Calculated properties

formula & symmetry & functional & remark & result & measured \\
\hline
SrGa₂Sn₂ & I4/mmm & DFT (r2SCAN) & - & energy above the hull (EAH) 83 meV atom⁻¹; E_coh 3.14 eV per atom; electronic density of states at the Fermi level N(EF) 0.32 per eV per atom; bare Sommerfeld coefficient 3.80 mJ/(mol K²); theoretical density 5.95 g cm⁻³; formation energy with SOC -0.338 eV per atom & - \\
ilmenite-type CuVO₃ & R3̄ & r2SCAN+rVV10, quasi-harmonic to first order, at constant pressure, with the electrons' part, if any & - & Cp(300 K) from r2SCAN 98.0 J/(mol K) & - \\
NiTiSnSe3 & P21/m & r2SCAN+rVV10 & - & energy above the hull (EAH) 110 meV atom⁻¹; E_coh 4.31 eV per atom; electronic density of states at the Fermi level N(EF) 0.13 per eV per atom; bare Sommerfeld coefficient 1.80 mJ/(mol K²); theoretical density 6.13 g cm⁻³; formation energy with SOC -0.736 eV per atom & - \\
a-Hf₃₀.₆La₈.₆O₃₄N₂₆.₇ & - & r2SCAN+rVV10 & a learned potential made the glass & vibrational contribution to the entropy at room temperature 2.69 k_B per atom; energy of zero-point motion 63.2 meV atom⁻¹ & - \\
RhInGa₃ & P1 & DFT (r2SCAN) & - & energy above the hull (EAH) 60 meV atom⁻¹; E_coh 3.57 eV per atom; electronic density of states at the Fermi level N(EF) 0.30 per eV per atom; bare Sommerfeld coefficient 3.55 mJ/(mol K²); theoretical density 7.31 g cm⁻³ & - \\
La₅CuBi₃ & P6₃/mcm & r2SCAN+rVV10 & - & constant-volume heat capacity (Cv, 50 K) 140.4 J/(mol K); constant-volume heat capacity (Cv, 100 K) 197.1 J/(mol K); constant-volume heat capacity (Cv, 200 K) 216.9 J/(mol K); constant-volume heat capacity (Cv, 298 K) 221.4 J/(mol K); constant-volume heat capacity (Cv, 600 K) 224.1 J/(mol K); constant-volume heat capacity (Cv, 1000 K) 224.1 J/(mol K) & - \\
V₃Fe₅Zn₂ & P4/nmm & PET-OMat, harmonic, on a structure that the potential relaxed and DFT didn't & - & upper-to-lower edge frequency ratio of the lowest phonon band gap (machine-learning potential, 1 if no gap) 1; EZP (ML potential) 34.6 meV atom⁻¹; vibrational entropy at 298 K from a machine-learning potential 304 J/(mol K) & - \\
MnGa₂TeSe₃ & P1 & r2SCAN+rVV10 & - & phonon contribution to the entropy (T = 50 K) 39.2 J/(mol K); phonon contribution to the entropy (T = 100 K) 102.2 J/(mol K); phonon contribution to the entropy (T = 200 K) 198.1 J/(mol K); phonon contribution to the entropy (T = 298 K) 262.5 J/(mol K); phonon contribution to the entropy (T = 600 K) 381.5 J/(mol K); phonon contribution to the entropy (T = 1000 K) 469.7 J/(mol K) & - \\
AgAu₆In₂ & P4₂/mnm & DFT (r2SCAN) & - & energy above the hull (EAH) 20 meV atom⁻¹; E_coh 3.26 eV per atom; electronic density of states at the Fermi level N(EF) 0.24 per eV per atom; bare Sommerfeld coefficient 5.13 mJ/(mol K²); theoretical density 15.38 g cm⁻³; formation energy with SOC -0.131 eV per atom & - \\
MgMnRh2 & P4/mmm & DFT (r2SCAN) & - & energy above the hull (EAH) 0.0 meV atom⁻¹; E_coh 4.42 eV per atom; electronic density of states at the Fermi level N(EF) 0.59 per eV per atom; bare Sommerfeld coefficient 5.60 mJ/(mol K²); theoretical density 8.29 g cm⁻³ & - \\
Ni6IrZn2 & C2/m & DFT (r2SCAN) & - & energy above the hull (EAH) 87 meV atom⁻¹; E_coh 4.25 eV per atom; electronic density of states at the Fermi level N(EF) 0.88 per eV per atom; bare Sommerfeld coefficient 18.72 mJ/(mol K²); theoretical density 10.69 g cm⁻³; formation energy with SOC -0.036 eV per atom & - \\
Sm6Co2In & Immm & DFT (r2SCAN) & - & electronic density of states at the Fermi level N(EF) 0.70 per eV per atom; bare Sommerfeld coefficient 14.85 mJ/(mol K²); theoretical density 7.80 g cm⁻³; net magnetisation without the 4f contribution 0.00 μB per formula unit & - \\
CaLaPt2In4 & Amm2 & DFT (r2SCAN) & - & energy above the hull (EAH) 1 meV atom⁻¹; E_coh 4.23 eV per atom; electronic density of states at the Fermi level N(EF) 0.49 per eV per atom; bare Sommerfeld coefficient 9.28 mJ/(mol K²); theoretical density 9.17 g cm⁻³; formation energy with SOC -0.852 eV per atom & - \\
BaAl₄As₂O₁₂ & I4/m & DFT (r2SCAN) & - & phonon contribution to the entropy (T = 50 K) 11 J/(mol K); phonon contribution to the entropy (T = 100 K) 44 J/(mol K); phonon contribution to the entropy (T = 200 K) 142 J/(mol K); phonon contribution to the entropy (T = 298 K) 249 J/(mol K); phonon contribution to the entropy (T = 600 K) 511 J/(mol K); phonon contribution to the entropy (T = 1000 K) 735 J/(mol K) & - \\
YCrS3 & Pnma & DFT (r2SCAN) & - & phonon contribution to the entropy (T = 50 K) 9.5 J/(mol K); phonon contribution to the entropy (T = 100 K) 37.0 J/(mol K); phonon contribution to the entropy (T = 200 K) 93.5 J/(mol K); phonon contribution to the entropy (T = 298 K) 136.5 J/(mol K); phonon contribution to the entropy (T = 600 K) 218.5 J/(mol K); phonon contribution to the entropy (T = 1000 K) 281.5 J/(mol K) & - \\
HfZnAl₄ & Cmmm & DFT (r2SCAN) & - & energy above the hull (EAH) 90 meV atom⁻¹; E_coh 3.90 eV per atom; electronic density of states at the Fermi level N(EF) 0.35 per eV per atom; bare Sommerfeld coefficient 4.98 mJ/(mol K²); theoretical density 5.92 g cm⁻³; formation energy with SOC -0.203 eV per atom & - \\
Hf5Pd9P7 & Amm2 & DFT (r2SCAN) & - & energy above the hull (EAH) 7 meV atom⁻¹; E_coh 5.34 eV per atom; electronic density of states at the Fermi level N(EF) 0.26 per eV per atom; bare Sommerfeld coefficient 12.8 mJ/(mol K²); theoretical density 10.52 g cm⁻³; formation energy with SOC -0.933 eV per atom & - \\
Ba₂Ag₃InSb₄ & P4̄m2 & r2SCAN+rVV10 & - & energy above the hull (EAH) 44 meV atom⁻¹; E_coh 3.34 eV per atom; electronic density of states at the Fermi level N(EF) 0.22 per eV per atom; bare Sommerfeld coefficient 5.2 mJ/(mol K²); theoretical density 7.09 g cm⁻³; formation energy with SOC -0.567 eV per atom & - \\
Zr2P & Pnma & DFT (r2SCAN) & - & energy above the hull (EAH) 20 meV atom⁻¹; E_coh 6.10 eV per atom; electronic density of states at the Fermi level N(EF) 0.77 per eV per atom; bare Sommerfeld coefficient 5.43 mJ/(mol K²); theoretical density 6.29 g cm⁻³ & - \\
Ga2Te3 & Cc & DFT (r2SCAN) & - & lowest zone-centre optic mode frequency (negative when imaginary) 40.12 1/cm; αV/3 (300 K) 10.33 ×10⁻⁶ K⁻¹; overall Grueneisen parameter (T = 300 K) 0.644; Cp at room temperature 120.85 J/(mol K); third-law entropy at 298.15 K 212.50 J/(mol K) & Ga2Te3 (F-43m): linear thermal expansion coefficient = 8.3 10⁻⁶/K (300 K), heat capacity = 129.58 J/(mol K) (298 K); Ga2Te3 (cubic, F-43m): standard entropy = 213.4 J/(mol K) (298 K) \\
TaVSi & P6̄2m & DFT (r2SCAN) & - & energy above the hull (EAH) 58 meV atom⁻¹; E_coh 6.39 eV per atom; electronic density of states at the Fermi level N(EF) 0.24 per eV per atom; bare Sommerfeld coefficient 1.74 mJ/(mol K²); theoretical density 9.81 g cm⁻³; formation energy with SOC -0.623 eV per atom & - \\
Cr3Si-type Mo₃Al & - & DFT-PBEsol & - & αV/3 (300 K) 5.864 ×10⁻⁶ K⁻¹; overall Grueneisen parameter (T = 300 K) 1.681; Cp at room temperature 91.20 J/(mol K); third-law entropy at 298.15 K 100.52 J/(mol K) & linear thermal expansion coefficient = 7.7 10⁻⁶/K \\
a-In₂₃.₅Sn₁₃.₈O₆₂.₈ & - & r2SCAN+rVV10 & a learned potential made the glass & vibrational contribution to the entropy at room temperature 2.57 k_B per atom; energy of zero-point motion 63.5 meV atom⁻¹ & - \\
Pd₂AgAu₈ & C2/m & DFT (r2SCAN) & - & energy above the hull (EAH) 4 meV atom⁻¹; E_coh 3.58 eV per atom; electronic density of states at the Fermi level N(EF) 0.29 per eV per atom; bare Sommerfeld coefficient 7.6 mJ/(mol K²); theoretical density 16.86 g cm⁻³; formation energy with SOC -0.085 eV per atom & - \\
TaW4Mo4 & I4/mmm & DFT (r2SCAN) & - & energy above the hull (EAH) 3 meV atom⁻¹; E_coh 7.00 eV per atom; electronic density of states at the Fermi level N(EF) 0.40 per eV per atom; bare Sommerfeld coefficient 8.46 mJ/(mol K²); theoretical density 15.01 g cm⁻³; formation energy with SOC -0.066 eV per atom & - \\
Rh₂CuSb & Fm3̄m & DFT (r2SCAN) & - & energy above the hull (EAH) 22 meV atom⁻¹; E_coh 4.62 eV per atom; electronic density of states at the Fermi level N(EF) 0.67 per eV per atom; bare Sommerfeld coefficient 6.28 mJ/(mol K²); theoretical density 11.1 g cm⁻³; formation energy with SOC -0.288 eV per atom & - \\
RhBO₃ & P6₃/m & r2SCAN, quasi-harmonic to first order, at constant pressure, with the electrons' part, if any & - & Cp(300 K) from r2SCAN 76.5 J/(mol K) & - \\
Sr2EuMoO6 & C2/m & DFT (r2SCAN) & - & energy above the hull (EAH) 12 meV atom⁻¹; E_coh 5.74 eV per atom; electronic density of states at the Fermi level N(EF) 0.30 per eV per atom; bare Sommerfeld coefficient 7.1 mJ/(mol K²); theoretical density 5.98 g cm⁻³ & - \\
Zr₆Ga₂B & P6̄2m & DFT (r2SCAN) & - & energy above the hull (EAH) 51 meV atom⁻¹; E_coh 5.59 eV per atom; electronic density of states at the Fermi level N(EF) 1.18 per eV per atom; bare Sommerfeld coefficient 25.11 mJ/(mol K²); theoretical density 6.64 g cm⁻³ & - \\
Sc₂V₂SiGe & I4mm & PBEsol+DMFT & - & electronic specific-heat coefficient γ 23.154 mJ/(mol K²) & - \\
Y₄AlGe₄ & C2/m & DFT (r2SCAN) & - & energy above the hull (EAH) 8 meV atom⁻¹; E_coh 4.84 eV per atom; electronic density of states at the Fermi level N(EF) 0.40 per eV per atom; bare Sommerfeld coefficient 8.55 mJ/(mol K²); theoretical density 5.66 g cm⁻³ & - \\
Ce5Mn2B6 & R-3m & DFT (r2SCAN) & - & energy above the hull (EAH) 0.0 meV atom⁻¹; E_coh 5.32 eV per atom; electronic density of states at the Fermi level N(EF) 0.82 per eV per atom; bare Sommerfeld coefficient 25.0 mJ/(mol K²); theoretical density 7.00 g cm⁻³ & - \\